Calculations on Y₃O₂Cl [P6₃/mmc] with r2SCAN yield an rms electron velocity at the Fermi level of 3.45 10⁵ m/s, a plasma energy along the a direction of 1.74 eV, a plasma frequency along the b axis of 1.74 eV and an ω_p,c of 1.28 eV.